Computed values

MnPd3Cu4 (I4/mmm); r2SCAN; shortest Pd–Cu bond length: 2.60 Å; shortest Mn–Cu bond length: 2.63 Å
CaCuTi(PO4)3 (R3c); r2SCAN (remark: has imaginary modes); min. phonon freq. (imag. as negative): -25 cm-1; frequency of the highest phonon mode: 1208 cm-1; ωLO,max at Γ: 1208 cm-1
manganese tin telluride Mn2SnTe4 (Cmmm); PBEsol (remark: not the ground state); lowest q = 0 optical phonon frequency ν_opt (minus sign if imaginary): 43.44 cm-1
zinc blende gallium arsenide, F atom occupying an As lattice site, in the growth that favours it most; r2SCAN with HSE06 band edges; ΔHf (EF = E_VBM + Eg/2): 2.17 eV
MgNi intermetallic (P4/mmm); r2SCAN; formation enthalpy: -0.1 eV per atom
Ag5Sn (C2); r2SCAN; a: 8.908 Å; cell parameter along the b axis: 5.105 Å; lattice constant c: 5.683 Å; volumetric mass density: 9.984 g cm⁻³; mean nearest-neighbour distance: 2.931 Å; lattice parameter β (conventional cell): 122.1 degrees
Ce1 H2 I4 La1 (P-6m2); r2SCAN+rVV10; onset of opposite-spin states below the top of the valence band: 1.61 eV; opposite-spin CBM relative to the overall CBM: 0.71 eV
CsNiBr3 (P63/mmc); r2SCAN+U+rVV10; vibrational Helmholtz free energy at 50 K: 18 meV/atom; vibrational Helmholtz free energy at 100 K: 10 meV/atom; vibrational Helmholtz free energy at 200 K: -20 meV/atom; vibrational Helmholtz free energy at 298 K: -62 meV/atom; vibrational Helmholtz free energy at 600 K: -234 meV/atom; vibrational Helmholtz free energy at 1000 K: -522 meV/atom